{"formula": "GaIn₂Zr", "sg": "I4/mmm", "xc": "OFR2", "volume [Å³ per atom]": 20}
{"formula": "Sb2S3", "sg": "P21/c", "case": "electrons", "xc": "HSE06 + spin-orbit coupling", "highest power factor over relaxation time (300 K) [×10¹⁰ W/(m K² s)]": 4.2, "highest power factor over relaxation time (600 K) [×10¹⁰ W/(m K² s)]": 14, "highest power factor over relaxation time (900 K) [×10¹⁰ W/(m K² s)]": 26}
{"formula": "AuRb₃H₄", "sg": "Pmmn", "xc": "r²SCAN", "bulk over shear modulus": 2.14, "longitudinal sound speed [km/s]": 2.54, "transverse sound speed [km/s]": 1.37, "mean sound speed [km/s]": 1.53, "Debye temperature [K]": 165, "minimum lattice thermal conductivity [W/(m K)]": 0.39}
{"formula": "Ba4SbPCl2", "sg": "P2/m", "xc": "r2SCAN+rVV10", "mean electron mass [electron masses]": 0.47}
{"formula": "NbRbF₆", "sg": "R-3", "xc": "r²SCAN", "isochoric specific heat at 298 K [J/(g K)]": 0.574}
{"formula": "Ti3P2S8", "sg": "P-3m1", "xc": "r2SCAN+rVV10", "magnetisation [T]": 0.079, "spin polarisation at Fermi level [%]": 99}
{"formula": "Cs2CoP4O12", "sg": "P21/c", "xc": "r2SCAN+U", "theoretical band gap [eV]": 4.0}
{"formula": "ZnCu₂Ir", "sg": "P4/mmm", "xc": "r²SCAN", "plasma frequency [eV]": 5.86, "rms Fermi velocity [×10⁵ m/s]": 5.96, "resistivity times mean free path [×10⁻¹⁶ Ω m²]": 8.91, "lowest plasma frequency [eV]": 5.77, "highest plasma frequency [eV]": 6.03, "resistivity times mean free path along best axis [×10⁻¹⁶ Ω m²]": 8.42}
{"formula": "palmierite-type Nb₂Ba₃O₈", "xc": "sX-LDA", "theoretical band gap [eV]": 5.7}
{"formula": "In₃Ni₃Mg₂", "sg": "P6₃/mcm", "xc": "r²SCAN", "mean Bader basin volume (Mg) [Å³]": 5.7, "mean Bader basin volume (Ni) [Å³]": 19.3, "mean Bader basin volume (In) [Å³]": 21.2}
{"formula": "Sr2LaTaO6", "sg": "C2/m", "xc": "DD-r2SCANH", "theoretical smallest direct gap [eV]": 6.294}
{"formula": "Nb₃Ca₂O₈", "sg": "C2/m", "xc": "r²SCAN", "remark": "doubtful: a missing or small moment may come from starting with too little spin, or none", "density of states within about 0.4 eV of the Fermi level [states/eV per atom]": 0.278}
{"formula": "TiSi₃O₈", "sg": "P2/m", "case": "+0.5% biaxial strain in the (001) plane", "xc": "PBEsol", "remark": "doubtful", "mean electron mass [electron masses]": 1.09}
{"formula": "LaLiP₄O₁₂", "sg": "C2/c", "case": "free holes", "xc": "HSE06 + spin-orbit coupling", "remark": "The holes are so heavy that they may hop rather than move in bands, which the calculation assumes", "Seebeck coefficient at 900 K (doping 1e+18 per cm³) [μV/K]": 897, "Seebeck coefficient at 900 K (doping 1e+19 per cm³) [μV/K]": 699, "Seebeck coefficient at 900 K (doping 1e+20 per cm³) [μV/K]": 500, "Seebeck coefficient at 900 K (doping 1e+21 per cm³) [μV/K]": 301}
{"formula": "CaGeSe₂", "sg": "Pm", "case": "n-type carriers", "xc": "HSE06 + spin-orbit coupling", "highest power factor over relaxation time (with a coefficient of at least 100 microvolt per K, 300 K) [×10¹⁰ W/(m K² s)]": 3.8, "highest power factor over relaxation time (with a coefficient of at least 100 microvolt per K, 600 K) [×10¹⁰ W/(m K² s)]": 11, "highest power factor over relaxation time (with a coefficient of at least 100 microvolt per K, 900 K) [×10¹⁰ W/(m K² s)]": 35}
{"formula": "Au₂Y", "sg": "I4/mmm", "xc": "r²SCAN", "mean phonon frequency (Y) [cm-1]": 152, "mean phonon frequency (Au) [cm-1]": 73}